First-principles data

1. KTlCdSiS4 in I222: HSE06 calculated Eg^dir 3.839 eV
2. CaO₂ in #15, uniaxial strain ∥ [010]: +3%, transverse dimensions constant: DD-RSH-CAM calculated Eg^dir 7.965 eV